Calculated properties

1. monoclinic Cr2Te4V (C2/m, No. 12): r2SCAN average net Bader charge per Cr atom 1.00 e, average net Bader charge per V atom 1.10 e, average net Bader charge per Te atom -0.77 e
2. monoclinic NpS6Sb3 (P21/m, No. 11): r²SCAN+rVV10 average net Bader charge per Np atom 1.88 e, average net Bader charge per Sb atom 1.26 e, average net Bader charge per S atom -0.94 e
3. tetragonal Cu2Pd9Sc (P4/mmm, No. 123): r2SCAN average net Bader charge per Sc atom 1.67 e, average net Bader charge per Pd atom -0.25 e, average net Bader charge per Cu atom 0.31 e
4. Pt2AuIn (I4/mmm): r2SCAN average net Bader charge per Pt atom -0.44 e, average net Bader charge per Au atom -0.20 e, average net Bader charge per In atom 1.08 e
5. monoclinic Ba3Bi2Sb2Zn2 (C2/m, No. 12): r²SCAN+rVV10 average net Bader charge per Ba atom 1.28 e, average net Bader charge per Zn atom 0.14 e, average net Bader charge per Bi atom -1.03 e, average net Bader charge per Sb atom -1.03 e
6. orthorhombic As2Hf (Pnma, No. 62): r2SCAN average net Bader charge per Hf atom 1.77 e, average net Bader charge per As atom -0.88 e
7. orthorhombic GaH4K (Pnma, No. 62): r2SCAN average net Bader charge per K atom 0.85 e, average net Bader charge per Ga atom 1.05 e, average net Bader charge per H atom -0.48 e
8. orthorhombic GaPt2TiZn2 (Pmc21, No. 26): r2SCAN average net Bader charge per Ti atom 1.53 e, average net Bader charge per Pt atom -1.41 e, average net Bader charge per Zn atom 0.37 e, average net Bader charge per Ga atom 0.53 e
9. trigonal NpO8P2Rb3 (P-3m1, No. 164): r²SCAN+U average net Bader charge per Rb atom 0.88 e, average net Bader charge per Np atom 2.27 e, average net Bader charge per P atom 3.85 e, average net Bader charge per O atom -1.58 e
10. cubic GaRhRuSc (F-43m, No. 216): r2SCAN average net Bader charge per Sc atom 1.54 e, average net Bader charge per Ru atom -0.86 e, average net Bader charge per Rh atom -0.99 e, average net Bader charge per Ga atom 0.31 e
11. monoclinic Cl12GePb5 (C2/m, No. 12): r²SCAN+rVV10 average net Bader charge per Pb atom 1.33 e, average net Bader charge per Ge atom 1.19 e, average net Bader charge per Cl atom -0.66 e
12. orthorhombic Sc2Se4Sn (Cmcm, No. 63): r2SCAN average net Bader charge per Sc atom 1.80 e, average net Bader charge per Sn atom 1.03 e, average net Bader charge per Se atom -1.16 e
13. monoclinic C4H16CaCl2N8O4 (P21/c, No. 14): r²SCAN+rVV10 average net Bader charge per Ca atom 1.65 e, average net Bader charge per C atom 2.04 e, average net Bader charge per O atom -1.32 e, average net Bader charge per N atom -1.31 e, average net Bader charge per H atom 0.47 e, average net Bader charge per Cl atom -0.79 e
14. trigonal Br6InPbTl (P-31c, No. 163): r²SCAN+rVV10 average net Bader charge per Tl atom 0.72 e, average net Bader charge per Pb atom 1.21 e, average net Bader charge per In atom 1.54 e, average net Bader charge per Br atom -0.58 e
15. tetragonal GeLaRu (P4/nmm, No. 129): r2SCAN average net Bader charge per La atom 1.28 e, average net Bader charge per Ru atom -0.68 e, average net Bader charge per Ge atom -0.60 e
16. orthorhombic InNb10Sn3Ti2 (Pmmm, No. 47): r2SCAN average net Bader charge per Ti atom 0.82 e, average net Bader charge per Nb atom 0.26 e, average net Bader charge per In atom -1.06 e, average net Bader charge per Sn atom -1.05 e
17. CaMg3 (Cmcm): r2SCAN average net Bader charge per Ca atom 1.22 e, average net Bader charge per Mg atom -0.41 e
18. trigonal At3FrK2 (P-3m1, No. 164): r²SCAN+rVV10 average net Bader charge per Fr atom 0.79 e, average net Bader charge per K atom 0.82 e, average net Bader charge per At atom -0.81 e
19. tetragonal GaTi9Zn2 (P4/mmm, No. 123): r2SCAN average net Bader charge per Ti atom 0.54 e, average net Bader charge per Zn atom -1.59 e, average net Bader charge per Ga atom -1.72 e
20. rhombohedral GaPd4Sc2Sn (R-3m, No. 166): r2SCAN average net Bader charge per Sc atom 1.63 e, average net Bader charge per Pd atom -0.91 e, average net Bader charge per Ga atom 0.24 e, average net Bader charge per Sn atom 0.13 e
21. tetragonal B2HfMn2 (I4/mmm, No. 139): r2SCAN average net Bader charge per Hf atom 1.76 e, average net Bader charge per Mn atom 0.29 e, average net Bader charge per B atom -1.17 e
22. hexagonal C2PSSc4 (P-6m2, No. 187): r2SCAN average net Bader charge per Sc atom 1.74 e, average net Bader charge per C atom -2.14 e, average net Bader charge per P atom -1.33 e, average net Bader charge per S atom -1.38 e
23. orthorhombic Au2GaPd3 (Cmmm, No. 65): r2SCAN average net Bader charge per Pd atom -0.13 e, average net Bader charge per Au atom -0.17 e, average net Bader charge per Ga atom 0.73 e
24. orthorhombic O8W3 (Cmmm, No. 65): r²SCAN+U average net Bader charge per W atom 3.05 e, average net Bader charge per O atom -1.15 e
25. orthorhombic PtRh3Sn2 (Pmc21, No. 26): r2SCAN average net Bader charge per Rh atom -0.41 e, average net Bader charge per Pt atom -0.61 e, average net Bader charge per Sn atom 0.92 e
26. monoclinic Br4CuHgTl (P21/m, No. 11): r²SCAN+rVV10 average net Bader charge per Tl atom 0.73 e, average net Bader charge per Cu atom 0.59 e, average net Bader charge per Hg atom 0.65 e, average net Bader charge per Br atom -0.49 e
27. monoclinic NiO6Pd2Se (C2/c, No. 15): r²SCAN+U average net Bader charge per Ni atom 1.37 e, average net Bader charge per Pd atom 1.23 e, average net Bader charge per Se atom 2.02 e, average net Bader charge per O atom -0.97 e
28. hexagonal RhSn2Zr6 (P-62m, No. 189): r2SCAN average net Bader charge per Zr atom 1.00 e, average net Bader charge per Rh atom -2.46 e, average net Bader charge per Sn atom -1.76 e
29. orthorhombic B10La2Rh (Pbam, No. 55): r2SCAN average net Bader charge per La atom 1.75 e, average net Bader charge per Rh atom -0.35 e, average net Bader charge per B atom -0.32 e
30. tetragonal CoFeNpP2 (I-4m2, No. 119): r2SCAN average net Bader charge per Np atom 1.49 e, average net Bader charge per Fe atom 0.20 e, average net Bader charge per Co atom 0.02 e, average net Bader charge per P atom -0.86 e
31. orthorhombic Al12MnNi (Amm2, No. 38): r2SCAN average net Bader charge per Ni atom -3.73 e, average net Bader charge per Al atom 0.62 e
32. rhombohedral Pd (R-3m, No. 166): r2SCAN average net Bader charge per Pd atom 0.00 e